Simulation summary

With LDA, we obtain for Mg₂AuRh (Fm-3m, cubic) a volume of 15.2 Å³ per atom.

Calculations on Pm-3m ScPt₃(100)/I4/mmm BaO₂(001) with r²SCAN+rVV10 yield a shortest distance across of 2.02 Å and an interface dipole of 3.11 eV.

Calculations on SrFeRhP₂ (I-4m2, tetragonal) with r²SCAN (remark: The state that began with all its spins parallel has lost its moments, and lies 82 meV per spin above this order in r2SCAN, which is far less than parallel spins do in the model. So its spins don't follow the model, and none of these values can be relied on) yield a Neel temperature of 286 K, a mean field temperature of 653 K, a Curie Weiss temperature of -834 K, a magnon bandwidth of 154 meV and a fastest magnon speed of 73 km/s.

With r²SCAN, we obtain for Sr₅Au₅Zn₂ (C2/m, monoclinic) a colour CIELAB (L*) of 78, a colour CIELAB (a*) of 3, a colour CIELAB (b*) of 1 and a colour CIELAB (C*) of 3.

Calculations on the Ca₂RuO₄(001) surface (Pbca, orthorhombic) (O-terminated, with Ca beneath) with r²SCAN yield a moment within spheres of topmost atoms (Ru) of 1.07 μB.

With r²SCAN+rVV10, we obtain for W(110) in contact with C54-type TiSi₂(010) (remark: this method failed its lab check) a work of separation of 4.24 J/m², a work of adhesion (at most twice the metal's surface energy) of 4.24 J/m² and a contact angle of 85 degrees.

Calculations on Cs2TlHg2F7 (I4/mmm) with r²SCAN yield a hole mass (in the ab plane) of 1.2 m_e.

Calculations on CuMn₃O₈ (R-3m, rhombohedral) with r²SCAN+U yield a mean Bader charge (Cu) of 1.41 e, a mean Bader charge (Mn) of 1.99 e and a mean Bader charge (O) of -0.92 e.